DFT results

formula, space group, method, result
cubic Co₂ZnSe₄, Fd3̄m, PBE, conventional cell volume 1060 Å³; number of atoms in the cell 56; volume per atom 18.92 Å³
monoclinic ZnSiO₃, C2/m, PBEsol, conventional cell volume (Z = 4) 189.5 Å³
trigonal Al₂Cu₃Ag, P3m1, EAM (force field), conventional cell volume (6 atoms) 87.26 Å³
rhombohedral VFeO₃, R3c, PBE+U, "conventional cell volume (hexagonal axes, Z = 6) 313.8 Å³"
L12 Ir₃Ti, -, HSE06, conventional cell volume 56.39 Å³; number of formula units Z 1
orthorhombic Pd₃Ti, Pmmn, MACE-MPA-0 (machine-learned potential), conventional cell volume (Z = 2) 122.2 Å³
orthorhombic Au₇Ag₃K₂, Imm2, r2SCAN, conventional cell volume 512.4 Å³; number of formula units Z 2
tetragonal Cu₅Ta₃, P4/mmm, r2SCAN, conventional cell volume 112.1 Å³; number of atoms in the cell 8
tetragonal ordered Mg₀.₈Zn₀.₂S, I4/m, PBE, conventional cell volume 352.0 Å³; number of atoms in the cell 20
cubic ZrGe, Fm3̄m, LDA, conventional cell volume 154.2 Å³; number of formula units Z 4
cubic AlAu₂Y, Fm3̄m, LDA, conventional cell volume (16 atoms) 297.2 Å³
hexagonal GaAlCu₆, P6̄m2, SCAN+rVV10, conventional cell volume 94.50 Å³; number of formula units Z 1
ScGaAl2N4, P3m1, PET-OMat-S (machine-learned potential), conventional cell volume (8 atoms) 95.10 Å³
Au3Y3Se4S2, R3, PBE, "conventional cell volume (hexagonal axes, Z = 3) 960.2 Å³"
orthorhombic perovskite SnSrO₃, Pnma, r²SCAN+rVV10, conventional cell volume (20 atoms) 262.8 Å³; volume per atom 13.14 Å³
tetragonal InSb₂O₄Cl, P4/mmm, SevenNet-l3i5 (machine-learned potential), conventional cell volume 125.8 Å³; number of formula units Z 1; volume per atom 15.72 Å³
Ba8RhPdAu2, P2/m, r2SCAN, conventional cell volume (12 atoms) 550.4 Å³
tetragonal Al₄Ru₅Ti, P4/mmm, r2SCAN, conventional cell volume 135.0 Å³; number of formula units Z 1
trigonal GaAlN₂, P3m1, LDA, conventional cell volume 42.77 Å³; number of formula units Z 1
monoclinic RhV₆Hf, P2₁/m, r2SCAN, conventional cell volume 467.8 Å³; number of formula units Z 4
ZnInAsS, R3m, HSE06, "conventional cell volume (hexagonal axes, 12 atoms) 293.9 Å³"
orthorhombic Mo₂MgO₅, Cmcm, r2SCAN, conventional cell volume (Z = 4) 396.8 Å³
tetragonal LiNaS, P4/nmm, HSE06, conventional cell volume 104.6 Å³; number of atoms in the cell 6
orthorhombic TiBr₂Cl, Amm2, rev-vdW-DF2, conventional cell volume (Z = 4) 423.9 Å³